MgAl2Se4 [P-3m1] by DFT (r2SCAN) -> magnetic moment 0.0 Bohr magnetons per atom